formula, symmetry, system, functional, result
AgMoO₂(AsO₄), P2₁2₁2₁, -, Boltzmann equation in the hybrid HSE06, "mean width of the phonons, as a share of their frequency, at 300 K by the Boltzmann equation in HSE06 9.09 %"
Ni2Ge3O8, C2/m, temperature: 300, Boltzmann equation in the hybrid HSE06, "mean width of the phonons, as a share of their frequency, at 300 K by the Boltzmann equation in HSE06 1.45 %; share of the lattice thermal conductivity that is tunnelling between modes at 300 K by the Boltzmann equation in HSE06 2.32 %"
Gd3CuO6, P-1, "temperature: 300, grain: 20", Boltzmann equation in the hybrid HSE06, "mean width of the phonons, as a share of their frequency, at 300 K by the Boltzmann equation in HSE06 2.74 %; share of the lattice thermal conductivity that is tunnelling between modes at 300 K by the Boltzmann equation in HSE06 14.31 %"
molybdenum(III) fluoride (MoF₃), R32, temperature: 300, Boltzmann equation in the hybrid HSE06, "mean width of the phonons, as a share of their frequency, at 300 K by the Boltzmann equation in HSE06 2.00 %; share of the lattice thermal conductivity that is tunnelling between modes at 300 K by the Boltzmann equation in HSE06 4.00 %"
ZnTcO₃, R3c, temperature: 300, Boltzmann equation in the hybrid HSE06, "mean width of the phonons, as a share of their frequency, at 300 K by the Boltzmann equation in HSE06 2.48 %; share of the lattice thermal conductivity that is tunnelling between modes at 300 K by the Boltzmann equation in HSE06 7.02 %"